Calculated properties

r2SCAN gives MgZrCu$_2$ in Fm$\bar{3}$m (remark: metallic, and in good metals electrons carry most of the heat) a K/G of 2.05, a P-wave velocity V$_P$ of 5.36 km/s, a transverse speed of sound of 2.91 km/s, an average sound velocity of 3.25 km/s, a T$_{Debye}$ of 384 K and a κ$_{ph}$,min of 0.98 W m-1 K-1.

r2SCAN predicts that Fe2AuAl3 in P4/mmm (remark: metallic, and in good metals electrons carry most of the heat) has a K/G of 1.78, a P-wave velocity V$_P$ of 5.25 km/s, a transverse speed of sound of 2.98 km/s, an average sound velocity of 3.31 km/s, a T$_{Debye}$ of 416 K and a κ$_{ph}$,min of 1.1 W m-1 K-1.

r²SCAN+U predicts that Ag$_5$Fe$_2$F$_{12}$ in C2/m has a K/G of 4.80, a P-wave velocity V$_P$ of 3.70 km/s, a transverse speed of sound of 1.49 km/s, an average sound velocity of 1.69 km/s, a T$_{Debye}$ of 207 K and a κ$_{ph}$,min of 0.63 W m-1 K-1.

r2SCAN gives Y3Mg3CuAuAl in P-6 (remark: metallic, and in good metals electrons carry most of the heat) a K/G of 1.92, a P-wave velocity V$_P$ of 4.67 km/s, a transverse speed of sound of 2.59 km/s, an average sound velocity of 2.88 km/s, a T$_{Debye}$ of 303 K and a κ$_{ph}$,min of 0.68 W m-1 K-1.

r²SCAN+rVV10 gives C6H4CuN5 in P-1 a K/G of 2.09, a P-wave velocity V$_P$ of 4.26 km/s, a transverse speed of sound of 2.30 km/s, an average sound velocity of 2.57 km/s, a T$_{Debye}$ of 356 K and a κ$_{ph}$,min of 1.1 W m-1 K-1.

r2SCAN gives PrOs$_4$As$_{12}$ in Im$\bar{3}$ (remark: metallic, and in good metals electrons carry most of the heat) a K/G of 1.62, a P-wave velocity V$_P$ of 5.27 km/s, a transverse speed of sound of 3.07 km/s, an average sound velocity of 3.41 km/s, a T$_{Debye}$ of 383 K and a κ$_{ph}$,min of 0.91 W m-1 K-1. As measured, it has a Debye temperature of 260 K (skutterudite, single crystal, calorimetric, from fit above 10 K, specific heat).

r²SCAN+rVV10 gives RbInBr$_3$ in P$\bar{3}$ a K/G of 2.35, a P-wave velocity V$_P$ of 2.40 km/s, a transverse speed of sound of 1.25 km/s, an average sound velocity of 1.40 km/s, a T$_{Debye}$ of 127 K and a κ$_{ph}$,min of 0.25 W m-1 K-1.

r²SCAN+rVV10 predicts that C$_6$H$_{14}$AgClN$_2$O$_4$ in P2$_1$/m has a K/G of 2.46, a P-wave velocity V$_P$ of 3.44 km/s, a transverse speed of sound of 1.77 km/s, an average sound velocity of 1.98 km/s, a T$_{Debye}$ of 288 K and a κ$_{ph}$,min of 0.93 W m-1 K-1.

r2SCAN gives Nb$_2$GaN in P6$_3$/mmc (remark: metallic, and in good metals electrons carry most of the heat) a K/G of 1.93, a P-wave velocity V$_P$ of 6.66 km/s, a transverse speed of sound of 3.69 km/s, an average sound velocity of 4.11 km/s, a T$_{Debye}$ of 510 K and a κ$_{ph}$,min of 1.4 W m-1 K-1.

r2SCAN predicts that Sc4Rh2InGa in R-3m (remark: metallic, and in good metals electrons carry most of the heat) has a K/G of 3.17, a P-wave velocity V$_P$ of 4.96 km/s, a transverse speed of sound of 2.34 km/s, an average sound velocity of 2.63 km/s, a T$_{Debye}$ of 296 K and a κ$_{ph}$,min of 0.77 W m-1 K-1.

r2SCAN gives BaCa$_2$Ge$_3$O$_9$ in P$\bar{1}$ a K/G of 2.08, a P-wave velocity V$_P$ of 5.40 km/s, a transverse speed of sound of 2.92 km/s, an average sound velocity of 3.26 km/s, a T$_{Debye}$ of 400 K and a κ$_{ph}$,min of 1.1 W m-1 K-1.

r2SCAN predicts that V$_2$Ru$_3$As$_2$ in R3m has a K/G of 2.78, a P-wave velocity V$_P$ of 5.80 km/s, a transverse speed of sound of 2.86 km/s, an average sound velocity of 3.21 km/s, a T$_{Debye}$ of 392 K and a κ$_{ph}$,min of 1.1 W m-1 K-1.

r2SCAN gives Rb$_2$Ti$_6$O$_{13}$ in C2/m a K/G of 2.13, a P-wave velocity V$_P$ of 7.23 km/s, a transverse speed of sound of 3.88 km/s, an average sound velocity of 4.33 km/s, a T$_{Debye}$ of 549 K and a κ$_{ph}$,min of 1.5 W m-1 K-1.

r2SCAN gives Pt$_2$SbS$_4$ in I4$_1$/a (remark: metallic, and in good metals electrons carry most of the heat) a K/G of 2.36, a P-wave velocity V$_P$ of 4.25 km/s, a transverse speed of sound of 2.21 km/s, an average sound velocity of 2.47 km/s, a T$_{Debye}$ of 275 K and a κ$_{ph}$,min of 0.67 W m-1 K-1.

r2SCAN gives Y$_2$AuSe in Cmcm (remark: metallic, and in good metals electrons carry most of the heat) a K/G of 2.17, a P-wave velocity V$_P$ of 4.18 km/s, a transverse speed of sound of 2.23 km/s, an average sound velocity of 2.49 km/s, a T$_{Debye}$ of 257 K and a κ$_{ph}$,min of 0.58 W m-1 K-1.

r2SCAN predicts that Nb4Ru5In in P4/mmm (remark: metallic, and in good metals electrons carry most of the heat) has a K/G of 5.77, a P-wave velocity V$_P$ of 5.13 km/s, a transverse speed of sound of 1.92 km/s, an average sound velocity of 2.18 km/s, a T$_{Debye}$ of 258 K and a κ$_{ph}$,min of 0.79 W m-1 K-1.